First-principles data

Crystal; Theory; Separation work [J/m2]; Grain boundary embrittling potency [eV per solute]; GB expansion [Å]
Σ7(21-30) GB in Re with co-segregated B and H; VASP (PBEsol); 5.63; -0.210; 0.318